Calculated properties

r2SCAN run on Ag4Zn5Ga in P4/mmm finished: energy above the convex hull = 57 meV atom⁻¹, cohesive energy Ec = 2.16 eV/atom, DOS(EF) = 0.28 per eV per atom, bare electronic specific heat coefficient γ = 6.6 mJ/(mol K²), ρ = 8.77 g/cm³
r2SCAN run on Mg2Ni3Si5 in Cmc21 finished: energy above the convex hull = 85 meV atom⁻¹, cohesive energy Ec = 4.36 eV/atom, DOS(EF) = 0.25 per eV per atom, bare electronic specific heat coefficient γ = 6.0 mJ/(mol K²), ρ = 4.50 g/cm³
r2SCAN run on CuMg2IrO6 in P2_1/c finished: energy above the convex hull = 47 meV atom⁻¹, cohesive energy Ec = 4.76 eV/atom, DOS(EF) = 0.05 per eV per atom, bare electronic specific heat coefficient γ = 1.3 mJ/(mol K²), ρ = 6.44 g/cm³, E_form (SOC) = -1.616 eV/atom
PBEsol+DMFT run on Nb6GaGe in Pm-3 finished: Sommerfeld coefficient = 30.936 mJ/(mol K²)
r2SCAN run on Hf2Co3Si4 in Pbcn finished: energy above the convex hull = 0.0 meV atom⁻¹, cohesive energy Ec = 5.76 eV/atom, DOS(EF) = 0.50 per eV per atom, bare electronic specific heat coefficient γ = 10.71 mJ/(mol K²), ρ = 9.17 g/cm³, E_form (SOC) = -0.701 eV/atom
r2SCAN run on Sr3Ge3Si in C2/m finished: energy above the convex hull = 76 meV atom⁻¹, cohesive energy Ec = 3.65 eV/atom, DOS(EF) = 0.34 per eV per atom, bare electronic specific heat coefficient γ = 5.67 mJ/(mol K²), ρ = 4.54 g/cm³
r2SCAN+rVV10 run on Sr2ScZrAs4 in P2/m finished: energy above the convex hull = 60 meV atom⁻¹, cohesive energy Ec = 4.65 eV/atom, DOS(EF) = 0.32 per eV per atom, bare electronic specific heat coefficient γ = 6.08 mJ/(mol K²), ρ = 5.09 g/cm³
r2SCAN run on Sr8In2Al in Immm finished: energy above the convex hull = 78 meV atom⁻¹, cohesive energy Ec = 2.29 eV/atom, DOS(EF) = 0.53 per eV per atom, bare electronic specific heat coefficient γ = 13.6 mJ/(mol K²), ρ = 3.63 g/cm³
PBEsol+DMFT run on Hf4RhIn in P4/mmm finished: Sommerfeld coefficient = 10.584 mJ/(mol K²)
r2SCAN run on VCoB3 in Cmcm finished: phonon entropy Sph(50 K) = 0.5 J/(mol K), phonon entropy Sph(100 K) = 7.0 J/(mol K), phonon entropy Sph(200 K) = 32.0 J/(mol K), phonon entropy Sph(298 K) = 58.5 J/(mol K), phonon entropy Sph(600 K) = 125.5 J/(mol K), phonon entropy Sph(1000 K) = 183.5 J/(mol K)
PBEsol+DMFT run on Nb2C in Pnnm finished: Sommerfeld coefficient = 3.450 mJ/(mol K²); vs lab value: NbC0.5 (alloy, orthorhombic): Sommerfeld coefficient = 0.839 mJ/(mol K²)
r2SCAN+rVV10 run on a-As0.16Te0.58Se0.26 (remark: a learned potential made the glass) finished: phonon entropy Sph (T = 300 K) = 5.81 k_B per atom, zero-point energy = 19.7 meV atom⁻¹
r2SCAN run on Nb5GaAs2 in I4/mcm finished: energy above the convex hull = 0.0 meV atom⁻¹, cohesive energy Ec = 5.70 eV/atom, DOS(EF) = 0.45 per eV per atom, bare electronic specific heat coefficient γ = 8.48 mJ/(mol K²), ρ = 8.58 g/cm³
r2SCAN run on SrCo2Si2 in Fddd finished: energy above the convex hull = 20 meV atom⁻¹, cohesive energy Ec = 4.55 eV/atom, DOS(EF) = 0.44 per eV per atom, bare electronic specific heat coefficient γ = 5.20 mJ/(mol K²), ρ = 5.12 g/cm³
r2SCAN run on AgInS2 in R-3m finished: phonon entropy Sph(50 K) = 29.2 J/(mol K), phonon entropy Sph(100 K) = 62.0 J/(mol K), phonon entropy Sph(200 K) = 112.8 J/(mol K), phonon entropy Sph(298 K) = 148.0 J/(mol K), phonon entropy Sph(600 K) = 214.8 J/(mol K), phonon entropy Sph(1000 K) = 265.2 J/(mol K)
PET-MAD, harmonic, on a structure that the potential relaxed and DFT didn't run on ScAlSiO5 in P2_1/c finished: first phononic band gap edge ratio from a machine-learned interatomic potential (upper/lower, 1 when there is no gap) = 1.03, zero-point energy from a machine-learned potential = 87.7 meV atom⁻¹, harmonic lattice entropy at 298 K from ML force field phonons = 120.0 J/(mol K)
r2SCAN run on PdAg2Au in I4/mmm finished: energy above the convex hull = 0.0 meV atom⁻¹, cohesive energy Ec = 3.43 eV/atom, DOS(EF) = 0.28 per eV per atom, bare electronic specific heat coefficient γ = 2.68 mJ/(mol K²), ρ = 12.94 g/cm³, E_form (SOC) = -0.115 eV/atom
PBEsol+DMFT run on RuAl2 in Pnma finished: Sommerfeld coefficient = 3.777 mJ/(mol K²)
r2SCAN run on Na3Ce2PaS6 in C2/m finished: energy above the convex hull = 32 meV atom⁻¹, cohesive energy Ec = 4.89 eV/atom, DOS(EF) = 0.50 per eV per atom, bare electronic specific heat coefficient γ = 14.2 mJ/(mol K²), ρ = 4.37 g/cm³, E_form (SOC) = -1.931 eV/atom
r2SCAN run on TiW2Ru5B2 in P4/mbm finished: energy above the convex hull = 8 meV atom⁻¹, cohesive energy Ec = 6.81 eV/atom, DOS(EF) = 0.34 per eV per atom, bare electronic specific heat coefficient γ = 8.0 mJ/(mol K²), ρ = 12.45 g/cm³, E_form (SOC) = -0.355 eV/atom
r2SCAN+rVV10 run on GeAsP in P2_1 finished: isochoric heat capacity CV at T = 50 K = 17.4 J/(mol K), isochoric heat capacity CV at T = 100 K = 38.4 J/(mol K), isochoric heat capacity CV at T = 200 K = 60.0 J/(mol K), isochoric heat capacity CV at T = 298 K = 67.2 J/(mol K), isochoric heat capacity CV at T = 600 K = 72.9 J/(mol K), isochoric heat capacity CV at T = 1000 K = 74.1 J/(mol K)
r2SCAN run on GdCoB4 in Pbam finished: energy above the convex hull = 19 meV atom⁻¹, cohesive energy Ec = 6.14 eV/atom, DOS(EF) = 0.05 per eV per atom, bare electronic specific heat coefficient γ = 0.78 mJ/(mol K²), ρ = 7.42 g/cm³
r2SCAN+rVV10 run on AgCd2GaSe4 in Pm finished: energy above the convex hull = 80 meV atom⁻¹, cohesive energy Ec = 3.00 eV/atom, DOS(EF) = 0.06 per eV per atom, bare electronic specific heat coefficient γ = 1.04 mJ/(mol K²), ρ = 5.57 g/cm³; vs lab value: AgCd2GaSe4 (orthorhombic wurtzite superstructure): density = 5.763 g/cm³ (calculated from lattice parameters)
r2SCAN run on Rh4InSb3 in Pm finished: energy above the convex hull = 0.0 meV atom⁻¹, cohesive energy Ec = 4.51 eV/atom, DOS(EF) = 0.19 per eV per atom, bare electronic specific heat coefficient γ = 3.52 mJ/(mol K²), ρ = 9.95 g/cm³, E_form (SOC) = -0.529 eV/atom